Crystal; Space group; System; Theory; Remark; Result; experiment
CsEuFeO3; Cmcm; -; r2SCAN+U; -; "plasma frequency 0.96 eV; rms Fermi velocity 1.20 ×10⁵ m/s; resistivity times mean free path 80.9 ×10⁻¹⁶ Ω m²; lowest plasma frequency 0.06 eV; highest plasma frequency 1.30 eV; resistivity times mean free path along best axis 51.4 ×10⁻¹⁶ Ω m²"; -
ScYZn2; Fm-3m, no. 225; -; r2SCAN meta-GGA; -; states at the Fermi level 0.85 per eV per atom; -
CoAgZn2; P4/mmm; -; r2SCAN meta-GGA; With all its spins parallel, the crystal lies 89 meV per spin above this order in r2SCAN, which is far less than in the model. So its spins don't follow the model, and none of these values can be relied on; mean spins with what they induce (Co) 1.34 μB; -
Zr6CoS2; Pnnm; -; r2SCAN meta-GGA; -; "field gradient Vzz (Co) 7.98 ×10²¹ V/m²; field gradient's asymmetry (Co) 0.42; quadrupole coupling size (Co) 81.0 MHz; highest NQR line (Co) 17.0 MHz"; -
amorphous Fe71W15B14; -; -; r2SCAN meta-GGA; a learned potential made the glass; "harmonic heat capacity (100 K) 0.179 J/(g K); harmonic heat capacity (150 K) 0.245 J/(g K); harmonic heat capacity (200 K) 0.283 J/(g K); harmonic heat capacity (250 K) 0.306 J/(g K); harmonic heat capacity (300 K) 0.320 J/(g K); harmonic heat capacity (400 K) 0.337 J/(g K)"; -
S3Se3Sn2Zr; R3, no. 146; -; PBEsol0; -; calculated band gap 1.7 eV; -
L21 Ag2InNd; -; -; r2SCAN meta-GGA; -; formation energy -0.4 eV/atom; -
Ta11W; Cmmm; +4.5% biaxial strain in the (001) plane; EAM (force field); -; volume 18 Å³/atom; -
InLa4Zn3; R-3m, no. 166; -; r2SCAN meta-GGA; -; "plasma frequency 3.23 eV; rms Fermi velocity 3.02 ×10⁵ m/s; resistivity times mean free path 16.3 ×10⁻¹⁶ Ω m²; lowest plasma frequency 2.90 eV; highest plasma frequency 3.38 eV; resistivity times mean free path along best axis 15.1 ×10⁻¹⁶ Ω m²"; -
ordered La2S0.5Se2.5; Immm, no. 71; -; r2SCAN meta-GGA; -; volume 32 Å³/atom; -
AlAu2Cu; C2/m, no. 12; -; r2SCAN meta-GGA; -; "states at the Fermi level per eV per atom of its element (Au 5d) 0.078; states at the Fermi level per eV per atom of its element (Cu 3d) 0.093; states at the Fermi level per eV per atom of its element (Al 3p) 0.33"; -
AgDySe2; P212121, no. 19; -; r2SCAN meta-GGA; signs depend on the cell's orientation; "piezoelectric strain coefficient (d14) 1.8 pC/N; piezoelectric strain coefficient (d25) -1.3 pC/N; piezoelectric strain coefficient (d36) -4.9 pC/N"; -
As7Ni12Pr2; P-6, no. 174; -; r2SCAN meta-GGA; -; resistivity times mean free path along worst axis 55.3 ×10⁻¹⁶ Ω m²; -
Ga2NbV2; P4/mbm, no. 127; -2.4% uniaxial strain along [110]; SevenNet-0 (machine-learned potential); doubtful: it relaxed to a cell whose proportions differ from the given one's by over 8%; "energy relative to the unstrained cell 2.495 meV/atom; uniaxial stress, positive in tension -2.230 GPa"; -
trigonal GST-427; -; -; r2SCAN+rVV10; -; "shear modulus 29.1 GPa; Young's modulus 70.3 GPa; Poisson ratio 0.21; density 6.34 g/cm³; hydrostatic bulk modulus 38.6 GPa; universal anisotropy index 1.1"; density = 6.408 g/cm³ (trigonal, calculated from lattice parameters)
ScTiRh; P4/nmm; -; r2SCAN meta-GGA; -; calculated band gap 0.0 eV; -
Cr2ZrO7; Pnnm; -; r2SCAN meta-GGA; -; mean spins with what they induce (Cr) 1 μB; -
CaHfGeO5; C2/c; -; r2SCAN meta-GGA; -; "mean Bader charge (Ca) 1.65 e; mean Bader charge (Hf) 2.75 e; mean Bader charge (Ge) 2.46 e; mean Bader charge (O) -1.37 e"; -
Se4V3; P63/m, no. 176; -; r2SCAN meta-GGA; -; density 5.19 g/cm³; -
NH4CuPO4·H2O; Pmn21, no. 31; -; r2SCAN+rVV10; -; "nearest neighbours (H–O) 0.98 Å; nearest neighbours (N–H) 1.03 Å; nearest neighbours (P–O) 1.54 Å; nearest neighbours (Cu–O) 1.92 Å"; -
trigonal La2O3(01-11)/rhombohedral ZnSnF6(01-12) heterointerface; -; -; r2SCAN+rVV10 with HSE06 band edges; -; "valence offset (film less substrate) 3.72 eV; conduction offset (film less substrate) 2.67 eV"; -
BaCu2Rh3; P6/mmm, no. 191; -; r2SCAN meta-GGA; -; "reflectance (450 nm) 56 %; reflectance (550 nm) 62 %; reflectance (633 nm) 68 %; reflectance (650 nm) 68 %"; -
BeZnGe2As4; I-4; +4.5% shear strain between [100] and [001]; PET-MAD-S 1.6+D3(BJ) (machine-learned potential); -; lowest optical phonon at the zone centre (negative if imaginary) 91.36 cm⁻¹; -
cubic PbSe(110)/cubic InP(110) heterointerface; -; -; r2SCAN+rVV10 with HSE06 band edges; -; valence offset (film less substrate) 0.39 eV; -